Simulation summary

compound	space group	method	result
Nb₃AlCN	P-3m1	r2SCAN+SOC	unit cell volume (Z = 2) 159.3 Å³
HfPdCuZn	F-43m	r2SCAN	volume of the unit cell (Z = 4) 245.1 Å³
V₄NiZnB₄	Pmm2	r2SCAN	cell volume 95.70 Å³; number of formula units Z 1
LaCuTc₂O₆	R32	r2SCAN	conventional cell volume (hexagonal axes, Z = 3) 349.5 Å³; volume per atom 11.65 Å³
HfZrRe₄	P6₃mc	PBEsol	conventional cell volume 203.5 Å³; number of formula units Z 2; volume per atom 16.96 Å³
TiMo₂N₃	P6₃/mmc	PBE	unit-cell volume 119.2 Å³; number of atoms in the cell 12; volume per atom 9.934 Å³
Ga₃ScO₆	R3	PBE	volume of the conventional unit cell (hexagonal axes, Z = 3) 315.8 Å³
CuMgS₂	P-4m2	PET-OMat-S (machine-learned potential)	volume of the conventional unit cell (4 atoms) 81.55 Å³
Nb₃Os	P4/mmm	MACE-MPA-0 (machine-learned potential)	unit cell volume (4 atoms) 67.60 Å³
Rb2K3O3	Cm	r2SCAN+rVV10	cell volume V (32 atoms) 906.6 Å³
InGa₂Al₃N₆	Cm	r2SCAN	volume of the unit cell 276.6 Å³; number of formula units Z 2
InGaPSb	Pm	PBEsol0+SOC	unit-cell volume 210.1 Å³; number of atoms in the cell 8; volume per atom 26.26 Å³
Ba₂Zn₄AlGaCd₂	Amm2	PET-MAD-S 1.6 (machine-learned potential)	conventional cell volume 472.6 Å³; number of formula units Z 2; volume per atom 23.63 Å³
MoNiP₂	P-3m1	MACE-MPA-0 (machine-learned potential)	unit cell volume 53.33 Å³; number of formula units Z 1
Hf2VC3	P2/m	r2SCAN	unit cell volume 135.8 Å³; number of formula units Z 2; volume per atom 11.32 Å³
BaCaSeTe	R3m	r2SCAN	cell volume (hexagonal axes) 414.2 Å³; number of formula units Z 3; volume per atom 34.51 Å³
CaPtGa₂Al	Imm2	r2SCAN	cell volume V (Z = 2) 191.8 Å³
MoCrSi₄	Cmmm	r2SCAN	unit cell volume 150.8 Å³; number of atoms in the cell 12; volume per atom 12.57 Å³
Cu₄Cd₄AsP₃	P-43m	r2SCAN	unit cell volume 219.2 Å³; number of formula units Z 1
RbFeAlF6	Imma	PBE+U	cell volume 538.2 Å³; number of atoms in the cell 36
Sc₄SSe₃Te₂	R3m	HSE06+D3(BJ)	unit cell volume (hexagonal axes) 722.1 Å³; number of atoms in the cell 30
SnZnSSe	Pmc2₁	LDA	unit-cell volume (Z = 2) 197.6 Å³
TaHfCN	R3m	LDA	cell volume V (hexagonal axes) 132.6 Å³; number of formula units Z 3
InGa₂Se₃	C2/m	r2SCAN+rVV10	unit cell volume (24 atoms) 629.5 Å³; volume per atom 26.23 Å³